DFT results

r²SCAN+U run on KMn(SO4)2 [P-1, No. 2] finished: electron density of states mass = 8.3 m_e, effective density of conduction states at 300 K = 6e+20 per cm³, distance to the next conduction band of its spin = 4.75 eV, distance to the conduction bottom of the other spin = 2.15 eV, hole mass = 2.8 m_e, hole density of states mass = 3.1 m_e
r2SCAN run on GdS2 [P21/c] finished: electron density of states mass = 0.43 m_e, effective density of conduction states at 300 K = 7e+18 per cm³, distance to the next conduction band of its spin = 0.98 eV, hole mass = 0.42 m_e, hole density of states mass = 2.0 m_e, effective density of valence states at 300 K = 7.2e+19 per cm³
r2SCAN run on Cs2Pb(TeO3)2 [R-3m] finished: electron density of states mass = 0.68 m_e, effective density of conduction states at 300 K = 1.4e+19 per cm³, distance to the next conduction band = 0.36 eV, hole mass = 2.7 m_e, hole density of states mass = 8.4 m_e, effective density of valence states at 300 K = 6.1e+20 per cm³
r²SCAN+U run on BiMnFeAmO6 [P21, No. 4] finished: electron density of states mass = 1.2 m_e, effective density of conduction states at 300 K = 3.4e+19 per cm³, distance to the next conduction band of its spin = 0.86 eV, distance to the conduction bottom of the other spin = 0.19 eV, hole mass = 32 m_e, hole density of states mass = 17 m_e
r²SCAN+rVV10 run on CsRb2InP2 [Ibam, No. 72] finished: electron density of states mass = 0.22 m_e, effective density of conduction states at 300 K = 2.6e+18 per cm³, distance to the next conduction band = 1.20 eV, hole mass = 2.7 m_e, hole density of states mass = 3.8 m_e, effective density of valence states at 300 K = 1.9e+20 per cm³
r²SCAN+U run on K3CaCr2O8H [C2/m, No. 12] finished: electron density of states mass = 9.8 m_e, effective density of conduction states at 300 K = 7.7e+20 per cm³, distance to the next conduction band of its spin = 0.02 eV, hole mass = 23 m_e, hole density of states mass = 16 m_e, effective density of valence states at 300 K = 1.6e+21 per cm³
r²SCAN+rVV10 run on HgCdS2 [R-3m] finished: electron density of states mass = 0.24 m_e, effective density of conduction states at 300 K = 2.9e+18 per cm³, distance to the next conduction band = 3.31 eV, hole mass = 0.71 m_e, hole density of states mass = 4.5 m_e, effective density of valence states at 300 K = 2.4e+20 per cm³
r²SCAN+U run on Mn2VO6 [P42/mnm] finished: electron density of states mass = 0.78 m_e, effective density of conduction states at 300 K = 1.7e+19 per cm³, distance to the next conduction band of its spin = 0.17 eV, distance to the conduction bottom of the other spin = 1.25 eV, hole mass = 2.8 m_e, hole density of states mass = 10 m_e